Computed values

Ag2CdGeO4 [Pmn21] (wavelength: 1000) was studied in HSE06 with independent particles, at long wavelengths, where its long-wave refractive index by independent particles on HSE06's bands equals 1.98 and its long-wave birefringence by independent particles on HSE06's bands equals 0.033.
Within HSE06 with independent particles, at long wavelengths, zinc-blende GeSi [F-43m] (wavelength: 365) is found to have a long-wave refractive index by independent particles on HSE06's bands of 3.32 and a long-wave birefringence by independent particles on HSE06's bands of 0.000.
IrAlSi6 [R-3] (wavelength: 193) was studied in HSE06 with independent particles, at long wavelengths, where its long-wave refractive index by independent particles on HSE06's bands equals 4.35 and its long-wave birefringence by independent particles on HSE06's bands equals 0.124.